| formula | symmetry | method | result |
|---|---|---|---|
| ordered Mg0.5Hg0.5Te | R-3m, no. 166 | r²SCAN | cell volume V (hexagonal axes) 332.7 Å³; number of atoms in the cell 12 |
| Ru2CuAl6 | C2/m, no. 12 | PET-MAD-S 1.6 (machine-learned potential) | cell volume V 248.0 Å³; number of atoms in the cell 18 |
| PdPt2Co3O6 | C2/m, no. 12 | LDA | cell volume V (Z = 2) 236.2 Å³ |
| CaGa2P2 | P63/mmc | HSE | cell volume V 210.8 Å³; number of atoms in the cell 10 |
| TiPd2Cd | P4/mmm, no. 123 | PET-OMAD-S (machine-learned potential) | cell volume V 64.28 Å³; number of formula units Z 1 |
| Ga7P5As2 | R3m, no. 160 | revPBE+D3 | cell volume V (hexagonal axes) 909.5 Å³; number of atoms in the cell 42; volume per atom 21.65 Å³ |
| Zr6N6TeS2 | P-31m, no. 162 | HISS | cell volume V 226.8 Å³; number of atoms in the cell 15; volume per atom 15.12 Å³ |
| YGaH6 | R-3m, no. 166 | rVV10 | cell volume V (hexagonal axes) 210.6 Å³; number of atoms in the cell 24 |
| Sc2SiTe | R-3m, no. 166 | HSE | cell volume V (hexagonal axes) 276.0 Å³; number of formula units Z 3 |
| Li | Fm-3m, no. 225 | PET-OMAD-S (machine-learned potential) | cell volume V (4 atoms) 80.89 Å³ |
| Hf(TeO3)2 | P-3, no. 147 | GGA-PBE | cell volume V (Z = 1) 195.8 Å³ |
| Cs3Na3H4F2 | Amm2 | vdW-DF2 | cell volume V 579.3 Å³; number of formula units Z 2; volume per atom 24.14 Å³ |
| gamma-MgAgSb | - | r²SCAN | cell volume V 295.3 Å³; number of atoms in the cell 12 |
| MoB3 | R-3m | r²SCAN | cell volume V (hexagonal axes) 219.4 Å³; number of atoms in the cell 24 |
| UO(P2O7) | C2/m, no. 12 | r2SCAN+rVV10 | cell volume V 602.4 Å³; number of formula units Z 4 |
| MgMn4GaC2 | P-6m2, no. 187 | r²SCAN | cell volume V (8 atoms) 96.64 Å³ |
| Li4Ga2RhTi4IrO16 | P2_1, no. 4 | r²SCAN | cell volume V (56 atoms) 572.3 Å³ |
| CsMo2O3(PO4)2 | P21/c | r2SCAN+U | cell volume V (Z = 4) 1003 Å³ |
| Be4CdSSe4 | Imm2 | PET-OMAD-S (machine-learned potential) | cell volume V (20 atoms) 363.4 Å³ |
| Sr4Y2Fe6O15 | Fmm2, no. 42 | r2SCAN+U | cell volume V (108 atoms) 1398 Å³ |
| Ti7Sn | I4/mmm, no. 139 | GGA-PBEsol | cell volume V (Z = 2) 273.8 Å³ |
| Ni5(PO4)4 | P-1, no. 2 | r2SCAN+U | cell volume V (Z = 1) 286.0 Å³ |
| TlHgBr2F | P2_1/m, no. 11 | r2SCAN+rVV10 | cell volume V 281.2 Å³; number of atoms in the cell 10 |
| LuHfTiRu3 | P3m1 | r²SCAN | cell volume V (Z = 1) 98.64 Å³; volume per atom 16.44 Å³ |
| Na2LuZn3Ge3 | P3m1 | r²SCAN | cell volume V 178.2 Å³; number of atoms in the cell 9 |
| Sc4PtZn3 | P4/mmm, no. 123 | r²SCAN | cell volume V (8 atoms) 145.9 Å³; volume per atom 18.24 Å³ |
| HfZrSi4 | P-1 | GGA-PBEsol | cell volume V 193.0 Å³; number of formula units Z 2 |
| Cu2HgIn2Se3S2 | Cm | HISS | cell volume V (Z = 2) 479.0 Å³ |
| Li4TaNb3O12 | R3, no. 146 | MACE-MPA-0 (machine-learned potential) | cell volume V (hexagonal axes) 664.0 Å³; number of formula units Z 3; volume per atom 11.07 Å³ |
| diamond cubic Sn | - | GGA-PBE | cell volume V (8 atoms) 294.5 Å³ |
| ordered In0.25Al0.75P | P-4m2, no. 115 | PET-OMAD-S (machine-learned potential) | cell volume V 172.7 Å³; number of atoms in the cell 8; volume per atom 21.59 Å³ |
| HfWN2 | Pmm2, no. 25 | GGA-PBE | cell volume V 44.17 Å³; number of formula units Z 1; volume per atom 11.04 Å³ |